Calculated properties

| crystal | space group | case | functional | remark | result |
|---|---|---|---|---|---|
| LiScGeS4 | Cmcm | - | G0W0 with the Wannier-Mott model (from r2SCAN) | estimated for the indirect exciton, with the direct one at 1.48 eV, and with the binding by the Wannier-Mott model | calculated optical gap by G0W0 and the Bethe-Salpeter equation 1.19 eV |
| HfTi3Cu2 | P4mm | - | DFT-LDA | - | density of states within about 0.2 eV of the Fermi level 0.616 states/eV per atom |
| C22H8F8 | P-1 | vacancy on the H sublattice, 2i site at (0.52, 0.44, 0.86) | r2SCAN+rVV10 with HSE06 band edges | - | unpaired electrons (charge 0) 1; unpaired electrons (charge -1) 0.00 |
| TiAlGe | Cmcm | - | r2SCAN meta-GGA | - | resistivity times mean free path along worst axis 23.9 ×10⁻¹⁶ Ω m² |
| La4N2Te3 | Pnma | 300 K | r2SCAN+rVV10 | - | lattice thermal conductivity 1.4 W/(m K); isotopically pure lattice thermal conductivity 1.5 W/(m K); lattice thermal conductivity in 100 nm grains 1.1 W/(m K); lattice thermal diffusivity 1.1 mm²/s; isochoric heat capacity 1.34 MJ/(m³ K); heat capacity weighted anharmonic linewidth percent of frequency 1.7 |
| K2In3GaBr6 | C2/m | - | r2SCAN+rVV10 shifted to the HSE06 gap | - | refractive index at long wavelengths 2.12; electronic permittivity 4.50; refractive index at 589 nm 2.28; birefringence at long wavelengths 0.019; birefringence at 589 nm 0.017; onset of direct absorption at 1 per μm 2.65 eV |
| NaPrO2 | I41/amd | Na on Pr's site, in the growth that favours it most | r2SCAN with HSE06 band edges | further charges may be stable | formation energy with Fermi level at valence band top (charge 0) 2.66 eV; formation energy with Fermi level at valence band top (charge -1) 2.89 eV; formation energy with Fermi level at valence band top (charge -2) 4.36 eV |
| ScGa2N3 | Imm2 | - | r2SCAN meta-GGA | - | density 5.041 g/cm³; mean distance to the nearest neighbour 1.976 Å; lattice constant a 3.271 Å; lattice constant b 9.869 Å; lattice constant c 4.620 Å; mean distance from the Ga site to its 4 nearest neighbours 1.967 Å |
| La3RuAs5 | Cmce | non-spin-polarized | r2SCAN+rVV10 | - | volume 25.0 Å³ per atom |
| Ta3Mn | Immm | - | r2SCAN meta-GGA | - | field gradient Vzz (Mn) 1.47 ×10²¹ V/m²; field gradient's asymmetry (Mn) 0.22; quadrupole coupling size (Mn) 11.8 MHz; highest NQR line (Mn) 3.49 MHz |
| BeIn2Se4 | I-42m | - | r2SCAN+rVV10 | - | mean phonon frequency (Be) 443 cm-1; mean phonon frequency (In) 127 cm-1; mean phonon frequency (Se) 148 cm-1 |
| FeGe4P4 | P1 | - | r2SCAN meta-GGA | - | calculated least direct gap 1.25 eV |
| I-Cu2WSe4 | - | - | r2SCAN+rVV10 and r2SCAN | - | strongest infrared line 301 cm-1; strongest infrared line's intensity 189 km/mol; total infrared intensity 229 km/mol; highest polar longitudinal frequency 308 cm-1 |
| h-BN | P6_3/mmc | P-for-N substitution | HSE06 hybrid DFT | - | emission width at 300 K (hole capture at charge -1) 0.57 eV |
| Ga3Al2P3S3 | Pmm2 | - | r2SCAN meta-GGA | without LO-TO splitting | highest zone-center phonon frequency 517 cm⁻¹ |
| La6RuZn5 | Immm | - | r2SCAN meta-GGA | - | formation energy -0.32 eV per atom |
| TaCoB | Pnma | - | r2SCAN meta-GGA | - | net magnetic moment 0.14 μB per atom |
| CsKPtS2 | Imm2 | - | r2SCAN+rVV10 | - | hole mass (along a) 0.81 m_e; hole mass (along b) 1.1 m_e; hole mass (along c) 3.4 m_e |
| DyTi2InGa3 | Fmm2 | +5.4% shear, axes [001] and [010] | MACE-MPA-0 (machine-learned potential) | - | energy relative to the unstrained cell 5.722 meV/atom; shear stress 1.794 GPa |
| LiMg2AlO4 | I-42m | - | HSE06+BSE | - | binding energy of the lowest direct exciton 0.795 eV; energy of the lowest bright exciton 5.340 eV; refractive index at 589 nm with excitons 1.729 |
| rhombohedral Bi4Te3(10-14)/rhombohedral Sb2Te3(0001) | - | - | r2SCAN+rVV10 | - | work of separation 0.325 J/m²; shortest distance across 3.37 Å; interface dipole -0.195 eV |
| Sr2InTaO6 | I4/m | - | r2SCAN meta-GGA | - | formation energy -2.98 eV per atom |
| Ba2NiReO6 | Fm-3m | - | r2SCAN+U | - | nearest neighbours (Re–O) 1.93 Å; nearest neighbours (Ni–O) 2.10 Å; nearest neighbours (Ba–O) 2.85 Å |
| La2CoAgZn | P4/mmm | - | r2SCAN meta-GGA | - | shear modulus 23.3 GPa; Young's modulus 61.6 GPa; Poisson ratio 0.32; density 6.77 g/cm³; hydrostatic bulk modulus 56.3 GPa; universal anisotropy index 1.9 |
| Ba2PdPtIn4 | Amm2 | - | PBEsol + SOC | - | electron phonon coupling lambda 0.33; three lowest branches share of lambda 28 %; superconducting temperature 0.00 K; superconducting temperature anisotropic 0.00 K; Sommerfeld coefficient with phonon enhancement 9.9 mJ/(K² mol of formula units); states of both spins at Fermi level 0.39 per eV per atom |
| AuAsO4 | C2/c | interstitial O, in equilibrium with the phases into which the crystal would decompose | r2SCAN with HSE06 band edges | further charges may be stable | formation energy with Fermi level at valence band top (charge +2) 1.23 eV; formation energy with Fermi level at valence band top (charge +1) 1.20 eV; formation energy with Fermi level at valence band top (charge 0) 2.23 eV; formation energy with Fermi level at valence band top (charge -1) 5.11 eV |
| Fe6AlGe | R-3m | (11-20)-oriented surface | r2SCAN meta-GGA | - | surface energy 1.90 J/m² |
| GaAl2As3 | Cmc2_1 | - | GGA-PBEsol | - | longitudinal speed of sound in a polycrystal 5.407 km/s; transverse speed of sound in a polycrystal 3.053 km/s; elastic Debye temperature 356.7 K |
| Ag3PdGaO4 | P-3m1 | - | r2SCAN meta-GGA | - | largest atomic moment 0.37 μB; magnetisation 0.00 T; size of the spin polarisation at Fermi level 0.00 %; lead of parallel spins over the best other order -6 meV per magnetic atom |
| LaYPd4 | F-43m | - | r2SCAN meta-GGA | - | net magnetic moment 0.00 μB per atom |
| NaAg2UCl8 | P-1 | - | r2SCAN+U | - | formation energy -1.45 eV per atom |
| cordierite (Mg2Al4Si5O18) | - | antisite Mg on the Al sublattice, Wyckoff 8k, (x, y, z) = (0.25, 0.25, 0.25), lowest defect E_f over the allowed chemical potential range | r2SCAN with HSE06 band edges | further charges may be stable | formation energy with Fermi level at valence band top (charge 0) 1.68 eV; formation energy with Fermi level at valence band top (charge -1) 3.80 eV |